First-principles data

CrOHCl<sub>2</sub> (space group Fddd) was studied in r2SCAN+U, where its cell volume (80 atoms) equals 1394 Å³.
Al<sub>5</sub>Co<sub>2</sub> (space group P6<sub>3</sub>/mmc) was studied in BLYP, where its volume of the unit cell (Z = 4) equals 399.6 Å³.
SnSc<sub>2</sub>Te (space group R3m) was studied in HSE06, where its unit cell volume (hexagonal axes) equals 312.9 Å³, its number of atoms in the cell equals 12 and its volume per atom equals 26.07 Å³.
Within r2SCAN+U+rVV10, orthorhombic CaVO3 (space group Pnma) is found to have a unit-cell volume of 213.6 Å³, a number of formula units Z of 4 and a volume per atom of 10.68 Å³.
Within r2SCAN+rVV10, PdLa<sub>4</sub>Se<sub>3</sub> (space group P2/c) is found to have a unit cell volume of 451.5 Å³ and a number of atoms in the cell of 16.
Within r2SCAN+rVV10, V<sub>4</sub>CN (space group P-3m1) is found to have a volume of the conventional unit cell (Z = 1) of 63.06 Å³.
Within r2SCAN+rVV10, C14H11ClN2OS (space group P-1) is found to have a volume of the unit cell of 628.2 Å³ and a number of formula units Z of 2.
Rb2PbCl6 (space group Fm-3m) was studied in PBEsol+D3(BJ), where its volume of the conventional unit cell equals 980.3 Å³, its number of formula units Z equals 4 and its volume per atom equals 27.23 Å³.
Within BEEF-vdW, Zn<sub>2</sub>RuSc<sub>2</sub> (space group I4/mmm) is found to have a cell volume V of 174.9 Å³, a number of formula units Z of 2 and a volume per atom of 17.49 Å³.
Within r²SCAN, NiCo<sub>3</sub> (space group P-6m2) is found to have a unit cell volume of 42.45 Å³ and a number of atoms in the cell of 4.
Within r²SCAN, VCrMnS<sub>4</sub> (space group Cm) is found to have a conventional cell volume of 237.6 Å³ and a number of atoms in the cell of 14.
W<sub>2</sub>Ti (space group Fmmm) was studied in rev-vdW-DF2, where its conventional cell volume (Z = 4) equals 191.2 Å³.
Zr2VMnGe2 (space group P-4m2) was studied in r²SCAN, where its cell volume V (6 atoms) equals 103.0 Å³.
Rh<sub>2</sub>FeTi<sub>3</sub> (space group P4/mmm) was studied in r²SCAN, where its unit cell volume equals 84.32 Å³ and its number of atoms in the cell equals 6.
Sn<sub>2</sub>Cu<sub>3</sub>Ag<sub>3</sub> (space group Pmm2) was studied in GGA-PBEsol, where its unit cell volume (8 atoms) equals 129.1 Å³ and its volume per atom equals 16.14 Å³.
Within GGA-PBE, rock salt zinc telluride is found to have a cell volume (8 atoms) of 192.1 Å³.